compound  space group  theory  result
CaP₂Ru₂  I4/mmm  MACE-MPA-0 (machine-learned potential)  conventional cell volume 164.0 Å³; number of atoms in the cell 10
AsCaH  P2₁/m  DFT-HSE06  conventional cell volume (Z = 2) 115.1 Å³
Mn2CoAl  F-43m  DFT-r2SCAN  conventional cell volume 206.1 Å³; number of atoms in the cell 16; volume per atom 12.88 Å³
AgAu₂CuSc₂  I4/mmm  r2SCAN+SOC  conventional cell volume 419.0 Å³; number of atoms in the cell 24